{"formula": "Heusler Co2ZnGe", "xc": "DFT-r2SCAN", "net magnetic moment [μB per formula unit]": 0.00}
{"formula": "Se4 Sn1 Sr3", "sg": "Pmm2, #25", "xc": "r²SCAN+rVV10", "magnetic moment per formula unit [μB]": 0.00}
{"formula": "Co1 Cs3 O4", "sg": "C2/m, #12", "xc": "r²SCAN+U", "remark": "the magnetic order is undecided", "total spin moment [μB/formula unit]": 5.00}
{"formula": "Al1 Co1 Mn2", "sg": "F-43m, #216", "xc": "N12", "remark": "doubtful", "net moment [μB/formula unit]": 2.01}
{"formula": "Be1 Hf9 Re4", "sg": "P63/mmc, #194", "xc": "DFT-r2SCAN", "magnetic moment per formula unit [μB]": 0.00}
{"formula": "Cr1 Ni3", "sg": "R-3m, #166", "xc": "DFT-r2SCAN", "remark": "another spin order may be lower", "magnetic moment [μB/formula unit]": 2.11}
{"formula": "Cd1 Cs1 Li1 Te2", "sg": "I-4m2, #119", "xc": "DFT-HSE06", "net moment [μB/formula unit]": 0.00}
{"formula": "TiTa3", "sg": "Immm", "xc": "DFT-r2SCAN", "remark": "the magnetic order is undecided", "magnetic moment per formula unit [μB]": 0.00}